Simulation summary

According to r2SCAN meta-GGA, ZrIrCoAl in F-43m has a unit-cell volume (Z = 4) of 241.6 Å³ and a volume per atom of 15.10 Å³. At the PET-OMat-S (machine-learned potential) level, PtPdGeSi in Pmn2_1 shows a unit cell volume (8 atoms) of 127.7 Å³. At the DFT (PBEsol) level, CsRb2Bi3Te2SSe3 in Cm shows a cell volume (Z = 2) of 804.1 Å³. At the HSE06 hybrid DFT level, Cu2Al2TeSeS2 in P1 shows a cell volume V of 172.0 Å³ and a number of atoms in the cell of 8.